Computed values

germanium diselenide [P4_12_12], +4.5% shear strain between [100] and [001] | PBEsol | hole effective mass mh* harmonically averaged over directions: 0.671 m₀ | median ħω of optical transitions: 3.854 eV | elastic strain energy: 3.884 meV/atom | shearing stress: 1.062 GPa
chalcopyrite CdSnP2 [I-42d], +3.6% shear strain between [110] and [001] | PBEsol (remark: doubtful: the gap is so narrow that the bands may be inverted) | hole effective mass mh* harmonically averaged over directions: 0.082 m₀
columbite cadmium metaniobate | r2SCAN | hole effective mass mh* harmonically averaged over directions: 1.959 m₀
C4H6N4O3Se2 [P-1] | r²SCAN+D3(BJ) (remark: doubtful) | hole effective mass mh* harmonically averaged over directions: 5.956 m₀
AuAlGeSe4 [I-4] | LDA | hole effective mass mh* harmonically averaged over directions: 0.194 m₀ | Voigt–Reuss–Hill shear modulus: 19.19 GPa | Young's modulus (Voigt–Reuss–Hill average): 50.65 GPa | elastic stiffness coefficient c11: 61.26 GPa | elastic stiffness coefficient c12: 35.92 GPa
CH3N3O2Se [P-1], +1.6% biaxial strain in the (010) plane | r²SCAN+D3(BJ) | hole effective mass mh* harmonically averaged over directions: 3.766 m₀ | elastic strain energy: 0.401 meV/atom | mean biaxial stress (tension positive): 0.348 GPa
AgSbF4 [Pmn2_1] | PBEsol (remark: doubtful) | hole effective mass mh* harmonically averaged over directions: 5.529 m₀
ZnGa2SeSTe2 [P1] | PBEsol | hole effective mass mh* harmonically averaged over directions: 0.255 m₀ | Voigt–Reuss–Hill shear modulus: 23.51 GPa | Young's modulus (Voigt–Reuss–Hill average): 58.69 GPa | frequency of the highest optical mode at Γ in the computed cell: 314.9 cm⁻¹ | enthalpy of mixing ΔH_mix from the P1 end members ZnGa2S2Te2 and ZnGa2Se2Te2: 0.948 meV/atom | VRH Poisson's ratio: 0.248
Rb5NaO2Te [P4/mmm] | WC | hole effective mass mh* harmonically averaged over directions: 2.474 m₀
PbTi2GeO6 [Fm-3m], at 8 GPa | LDA | hole effective mass mh* harmonically averaged over directions: 0.407 m₀
BiSbTe2S [P2/m] | MGGAC | hole effective mass mh* harmonically averaged over directions: 0.196 m₀
Ba2GaNbO6 [Fm-3m] | N12 (remark: doubtful) | hole effective mass mh* harmonically averaged over directions: 1.372 m₀
Cs3RbSe2 [I-42d] | LDA (remark: doubtful) | hole effective mass mh* harmonically averaged over directions: 2.753 m₀
Cd2HgBeTe4 [Cm] | SCAN+rVV10 | hole effective mass mh* harmonically averaged over directions: 0.158 m₀
RbGaSbH [P3m1] | HSE06 (remark: doubtful) | hole effective mass mh* harmonically averaged over directions: 0.150 m₀
Zn3WN4 [I-42m] | r2SCAN (remark: doubtful) | hole effective mass mh* harmonically averaged over directions: 0.856 m₀
Cd2Zn4S5Te [P3], on the lattice of Mg2Zn4S5Te | r2SCAN | hole effective mass mh* harmonically averaged over directions: 0.427 m₀
SnBiF5 [C2/c] | PBEsol (remark: doubtful) | hole effective mass mh* harmonically averaged over directions: 0.770 m₀
caesium hexafluorobromate [R-3] | PBEsol (remark: doubtful) | hole effective mass mh* harmonically averaged over directions: 3.861 m₀
Sn2SSeTe2 [C2], C2 order with 50% unlike pairs | PBEsol | hole effective mass mh* harmonically averaged over directions: 0.247 m₀ | energy measured from that of the C2 ordering with an unlike-pair fraction of 100%: -2.927 meV/atom
InSbS3Se [P1] | LDA | hole effective mass mh* harmonically averaged over directions: 1.018 m₀
SnZrO3 [Amm2], +0.5% biaxial strain in the (010) plane | r2SCAN | hole effective mass mh* harmonically averaged over directions: 0.587 m₀ | elastic strain energy: 0.308 meV/atom | mean biaxial stress (tension positive): 0.899 GPa
Ba2LaBiO6 [R-3] | WC (remark: doubtful) | hole effective mass mh* harmonically averaged over directions: 4.103 m₀
BiSeI [P21/m], -0.5% biaxial strain in the (100) plane | r²SCAN+D3(BJ) | hole effective mass mh* harmonically averaged over directions: 2.250 m₀ | elastic strain energy: 0.241 meV/atom | mean biaxial stress (tension positive): -0.204 GPa